Calculated properties

At the r2SCAN meta-GGA level, Sc3MnAl3Ge2 [P-62m] shows an elastic constant (C11) of 181 GPa, an elastic constant (C12) of 40.4 GPa, an elastic constant (C13) of 69.1 GPa, an elastic constant (C33) of 166 GPa and an elastic constant (C44) of 93.0 GPa. According to r2SCAN meta-GGA, Zr2Ni6Cu [C2/m] has an elastic constant (C46) of 10.9 GPa. According to r2SCAN meta-GGA, RbLaTiO4 [P4/nmm] has an elastic constant (C11) of 186 GPa, an elastic constant (C12) of 50.8 GPa, an elastic constant (C13) of 61.3 GPa, an elastic constant (C33) of 101 GPa, an elastic constant (C44) of 29.2 GPa and an elastic constant (C66) of 81.5 GPa. According to r2SCAN meta-GGA, Rb3AsO4 [Pnma] has an elastic constant (C44) of 18.6 GPa, an elastic constant (C55) of 16.0 GPa and an elastic constant (C66) of 19.9 GPa. At the r²SCAN+rVV10 level, Sr2NiCuSb2 [P-6m2] shows an elastic constant (C11) of 124 GPa, an elastic constant (C12) of 54.2 GPa, an elastic constant (C13) of 31.9 GPa, an elastic constant (C33) of 78.0 GPa and an elastic constant (C44) of 32.7 GPa. At the r2SCAN meta-GGA level, Ba6AuZn5 [Cmmm] shows an elastic constant (C44) of 15.8 GPa, an elastic constant (C55) of 16.7 GPa and an elastic constant (C66) of 13.5 GPa. According to r²SCAN+rVV10, CrMoTe4 [P1] has an elastic constant (C45) of -10.3 GPa, an elastic constant (C46) of 3.5 GPa and an elastic constant (C56) of -3.5 GPa. At the r²SCAN+U level, NiSe3O9 [Cc] shows an elastic constant (C44) of 20.6 GPa, an elastic constant (C55) of 27.9 GPa, an elastic constant (C66) of 22.0 GPa, an elastic constant (C15) of -1.0 GPa, an elastic constant (C25) of 4.6 GPa and an elastic constant (C35) of 7.7 GPa. At the r2SCAN meta-GGA level, Mo2FeB2 [Immm] shows an elastic constant (C11) of 470 GPa, an elastic constant (C12) of 162 GPa, an elastic constant (C13) of 214 GPa, an elastic constant (C22) of 525 GPa, an elastic constant (C23) of 147 GPa and an elastic constant (C33) of 529 GPa. At the r2SCAN meta-GGA level, Fe3Ni [P4/mmm] shows an elastic constant (C11) of 302 GPa, an elastic constant (C12) of 85.8 GPa, an elastic constant (C13) of 164 GPa, an elastic constant (C33) of 246 GPa, an elastic constant (C44) of 114 GPa and an elastic constant (C66) of 73.2 GPa. According to r²SCAN+rVV10, C10H6N4O5Zn [P-1] has an elastic constant (C44) of 44.7 GPa, an elastic constant (C55) of 13.4 GPa, an elastic constant (C66) of 18.3 GPa, an elastic constant (C14) of 3.3 GPa, an elastic constant (C15) of 4.6 GPa and an elastic constant (C16) of 4.4 GPa. At the r2SCAN meta-GGA level, ErHP4O12 [P21/c] shows an elastic constant (C46) of -1.7 GPa.